Simulation summary

## InAlRuO6 (P-31c), at 300 K
r²SCAN results
frequency at 50% cumulative lattice thermal conductivity: 78 cm⁻¹
frequency at 90% cumulative lattice thermal conductivity: 168 cm⁻¹